First-principles data

thallium calcium iodide (TlCaI3) [Pnma]; r2SCAN+rVV10; average volume per atom: 39.5 Å³/atom
Re2Cu8Al5 [I4/mmm], wavelength: 633, thickness: 10; r2SCAN+rVV10; chroma C*: 8; solar-weighted absorptance of a planar surface: 38 %; daylight transmittance at a film thickness of 10 nm: 32 %; width of the spectral range with hyperbolic behavior: 0.00 eV; difference in %R between polarizations (λ = 633 nm): 27 points
cesium indium aluminum hydride (Cs2InAlH6) [Fm-3m]; hybrid DFT (HSE06); computed minimum direct band gap: 2.02 eV
magnesium cadmium arsenide (MgCdAs4) [F222]; hybrid DFT (HSE06); average volume per atom: 24.7 Å³/atom
lithium-doped ZnO with a dopant concentration of 10^20 cm⁻³, grown at 1300 °C with anion share 1 and a hydrogen partial pressure of 10^−0.5 bar; r2SCAN (remark: hydrogen from H2 or its compound with the anion, whichever gives it the lower chemical potential); Fermi level at 300 K: 0.0654 eV; acceptor ionization energy EA: 0.234 eV; log10 concentration at the solubility limit (at./cm³): 21.21; dopant supersaturation: -0.732 eV
K5Au2AsO4 [P-42m]; r2SCAN+rVV10, without spin-orbit coupling; average electron effective mass: 0.51 m₀
MoP [P-6m2], -0.8% uniaxial strain along [0001]; DFT (r2SCAN); DOS within ~0.2 eV of EF: 0.381 states/eV per atom; mean magnitude of the group velocity on the Fermi surface: 6.292 10⁵ m/s; ΔE vs. the undeformed cell: 1.259 meV atom⁻¹; uniaxial tensile stress (negative in compression): -3.476 GPa
ZrBe2 [P6/mmm], compare: mixture; DFT (LDA); V_LDA: 12.99 Å³/atom; formation energy in the local density approximation: -0.131 eV atom⁻¹